[r²SCAN+rVV10] AgMgInTe3 [Cm]: minimum directional electron effective mass = 0.12 m0, electron effective mass in the heaviest direction = 0.18 m0, CB to CB+1 separation ΔE at the CBM k-point = 1.74 eV, minimum energy separation to the next conduction band for states near the CBM = 1.66 eV, absolute CBM offset between spin channels = 0.00 eV, minimum eigenvalue of the hole effective-mass tensor = 0.21 m0